| Formula | Symmetry | Functional | Largest thickness-shear coupling k² [%] | Maximum effective transverse piezoelectric stress constant of a clamped thin film [C/m2] | Largest energy harvesting figure of merit e_31,f²/ε [GPa] |
|---|---|---|---|---|---|
| MgCdGe2P4 | I-4 | r2SCAN | 0.3 | 0.12 | 0.1 |